Calculated properties

## solid solution of 40 mol% BAs in BP, Be-doped at a level of 10^19.43 cm⁻³, grown under hydrogen (10^−3 bar, 900 °C, anion share 0) and thermally annealed at 575 °C
VASP (PBEsol with hybrid band edges) results
log10 of the hole concentration in cm⁻³: 19.43
thermal ionisation energy of the acceptor: 0.0665 eV
decimal logarithm of the compensation charge density in cm⁻³: 16.06
supersaturation in energy terms: 0.345 eV

## Cs2MnFeH6 (I4/mmm)
DFT-r2SCAN results
density: 4.33 g/cm³
cohesive energy (E_coh): 2.26 eV/atom

## BaTiTe₂H₂ (No. 25), +0.75% isotropic strain within the (100) plane
HSE03 results
calculated Eg: 0.5 eV

## SnSiN₂ (No. 64)
DFT-r2SCAN results
density: 4.72 g/cm³
energy relative to competing phases: 309 meV/atom
cohesive energy (E_coh): 4.82 eV/atom